[r2SCAN+rVV10] KLiSnSe2 [C2/m]: electron effective mass = 0.29 m0
[PBEsol] monoclinic Cl3LiPb [Pm, No. 6]: electron effective mass = 0.81 m0
[r2SCAN+rVV10] orthorhombic Br4CsK3 [Cmmm, No. 65]: electron effective mass = 0.39 m0
[PBEsol] orthorhombic AlAsGa2P2 [C2221, No. 20]: electron effective mass = 0.34 m0
[r2SCAN+D3(BJ)] rhombohedral InLa2N5Sc2 [R3m, No. 160]: electron effective mass = 0.47 m0
[r2SCAN+rVV10] C12H22N10O8 [P-1]: electron effective mass = 2.30 m0
[PBEsol] cubic perovskite AlO3Y [Pm-3m, No. 221]: electron effective mass = 0.45 m0
[LDA] LiZnAs [R-3m]: electron effective mass = 0.07 m0
[r²SCAN] monoclinic Ca2MgO6Pu [P21/c, No. 14]: electron effective mass = 12.00 m0
[r²SCAN] orthorhombic CsNaO5Si2 [Pna21, No. 33]: electron effective mass = 0.46 m0
[r2SCAN+rVV10] orthorhombic BiF6NO2 [Cmmm, No. 65]: electron effective mass = 0.99 m0
[r²SCAN] trigonal S14Si2Y6Zn [P3, No. 143]: electron effective mass = 0.86 m0
[r2SCAN+rVV10] C9H9N3O4 [P-1]: electron effective mass = 7.20 m0
[r2SCAN+U] monoclinic MgO14P4V3 [P21/c, No. 14]: electron effective mass = 0.58 m0
[LDA] KLi2LaP2 [P-3m1]: electron effective mass = 0.94 m0
[r²SCAN] orthorhombic CsO4STl [Cmcm, No. 63]: electron effective mass = 0.59 m0
[r2SCAN+D3(BJ)] rhombohedral BaO8SrTe2 [R-3, No. 148]: electron effective mass = 0.50 m0
[r2SCAN+U] orthorhombic CrNO5Ta2 [Pmn21, No. 31]: electron effective mass = 1.20 m0
[HLE17] orthorhombic CuI2Rb3 [Immm, No. 71] (remark: doubtful): electron effective mass = 1.23 m0
[r2SCAN+rVV10] K3NaS2 [Ibam]: electron effective mass = 0.35 m0
[r²SCAN] orthorhombic Ba5H2N4Pu [Amm2, No. 38]: electron effective mass = 2.40 m0
[r²SCAN] monoclinic BaLaMnN4 [P21/m, No. 11]: electron effective mass = 1.70 m0
[PBEsol] rhombohedral H6RhY [R-3m, No. 166]: electron effective mass = 0.51 m0
[r²SCAN] triclinic InAsO4·H2O [P-1, No. 2]: electron effective mass = 0.39 m0